Calculated properties

* KSbBrF3 in P-1: r2SCAN ΔH_f -2.36 eV atom⁻¹